When P3Pt in Im-3 is calculated with r²SCAN, the ρ is 7.08 g cm⁻³, the E_compound − E_competing phases is 154 meV per atom, the cohesive energy of the solid is 4.40 eV per atom and the electronic density of states at the Fermi level N(EF) is 0.46 per eV per atom.
When C3Fe7 in Pnma is calculated with RPBE, the heat of formation is 0.10 eV per atom.
We ran r²SCAN on C15 YFe2 in Fd-3m and found that its ħω_p is 3.37 eV, its root mean square (RMS) electron velocity on the Fermi surface is 2.46 ×10⁵ m/s, its ρ0 × λ is 13.7 ×10⁻¹⁶ Ω m² and its spin polarization of the current is 28 %.
We ran r²SCAN on B2AsP in P-4m2 and found that its electric field gradient Vzz at B is -0.093 ×10²¹ V/m², its ηQ(B) is 0.68, its magnitude of e²qQ/h at the B site is 0.091 MHz, its maximum boron nuclear quadrupole resonance (NQR) frequency is 0.049 MHz, its electric field gradient Vzz at As is 0.24 ×10²¹ V/m² and its ηQ(As) is 0.00.
When Ba2Ge4Pd3Rh in P-4m2 is calculated with r²SCAN, the optical absorption per unit volume of a small spherical particle in water between 400 and 700 nm is 30 μm²/μm³ and the optical absorption per unit volume of a small spherical particle in water between 700 and 1350 nm is 5.3 μm²/μm³.
When Ge2PPd8 in C2/m is calculated with r²SCAN, the optical absorption per unit volume of a small spherical particle in water between 400 and 700 nm is 17 μm²/μm³ and the optical absorption per unit volume of a small spherical particle in water between 700 and 1350 nm is 5.6 μm²/μm³.
We ran r²SCAN with spin–orbit coupling on Co4Hf5Mn in P4/mmm and found that its MAE per unit volume is 1.21 MJ/m³, its MCA energy is 0.30 meV per magnetic atom, its anisotropy field is 13 T, its magnetic hardness parameter is 5.09, its upper limit of the energy product is 12 kJ/m³ and its spin-only magnetisation is 0.24 T.
We ran r²SCAN on SrPt2GaSn in P21/m and found that its optical absorption per unit volume of a small spherical particle in water between 400 and 700 nm is 26 μm²/μm³ and its optical absorption per unit volume of a small spherical particle in water between 700 and 1350 nm is 5.2 μm²/μm³.
We ran r²SCAN on CrZn3 in I4/mmm and found that its V/N is 14.2 Å3/atom.
We ran r²SCAN on PdS2 in Pnnm and found that its imaginary part of the interband dielectric function at 3 eV is 9.7 and its imaginary part of the interband dielectric function at 5 eV is 4.2.
When Ag2BS4Sb in Pmn2_1 is calculated with r²SCAN, the elastic modulus c11 is 150 GPa, the elastic modulus c12 is 35.2 GPa, the elastic modulus c13 is 38.7 GPa, the elastic modulus c22 is 80.1 GPa, the elastic modulus c23 is 35.5 GPa and the elastic modulus c33 is 108 GPa.
When ordered In0.5Al0.5Se in I4/mcm is calculated with r²SCAN, the ρ is 4.84 g cm⁻³, the E_compound − E_competing phases is -47 meV per atom, the cohesive energy of the solid is 3.61 eV per atom and the electronic density of states at the Fermi level N(EF) is 0.06 per eV per atom.
When Cu2Rb2Se4Zr in C2/m is calculated with r²SCAN+rVV10, the magnitude of e²qQ/h at the Cu site is 7.55 MHz, the maximum copper nuclear quadrupole resonance (NQR) frequency is 4.17 MHz, the electric field gradient Vzz at Zr is -3.91 ×10²¹ V/m², the ηQ(Zr) is 0.32, the magnitude of e²qQ/h at the Zr site is 16.6 MHz and the maximum zirconium nuclear quadrupole resonance (NQR) frequency is 4.90 MHz.
We ran r²SCAN+U+rVV10 shifted to the HSE06 gap on Cl6CsFeSb in C2 and found that its index of refraction at 589 nm almost perpendicular to the ab-plane is 1.86, its refractive index for 589 nm light polarised at an angle of 4° to the a-axis is 1.90 and its refractive index for 589 nm light polarised parallel to the b-axis is 1.91.
When Na2HgSiS4 in I-42m (-3% uniaxial strain along [110]) is calculated with GGA-PBEsol, the strain energy is 4.299 meV per atom and the uniaxial stress (+ tensile, − compressive) is -1.919 GPa.
We ran r²SCAN on NbSiTi2 in P4_2/n and found that its shear modulus is 67 GPa and its Young modulus is 173 GPa.